Simulation summary

HSE06 predicts that BaY2S4 (Pnma) has a computed electronic band gap of 2.65 eV. r2SCAN gives intermetallic TaPd6Pt (I4/mmm) a Pd–Pt nearest-neighbor distance of 2.74 angstrom, a Ta–Pd nearest-neighbor distance of 2.74 angstrom and a Pd–Pd nearest-neighbor distance of 2.79 angstrom. r2SCAN gives Ag3GeF7 (R3m) a computed electronic band gap of 1.17 eV. r2SCAN predicts that Pb3Zn3WO6(PO4)2 (P321) has a distance to the convex hull of 0.0 meV atom⁻¹, a cohesion energy of 4.94 eV per atom, a crystal density of 6.76 g/cm3 and a formation enthalpy with spin-orbit coupling of -1.968 eV per atom. HSE06 predicts that NH4BH4 (Pma2) has a computed smallest direct band-gap energy Eg,dir of 6.96 eV and a computed band gap in the presence of spin-orbit coupling of 6.96 eV. r2SCAN+U predicts that monoclinic Na3Fe2(PO4)3 (C2/c) has a distance to the convex hull of 0.0 meV atom⁻¹ and a crystal density of 3.25 g/cm3. r2SCAN gives SrV2As2 (strontium vanadium arsenide) (I4/mmm) a computed electronic band gap of 0.00 eV. r2SCAN+rVV10 gives vacancy-ordered double perovskite Rb2TiCl6 (Fm-3m) a ΔHf of -2.19 eV per atom. In experiments on it, the formation enthalpy is -1767 kJ/mol.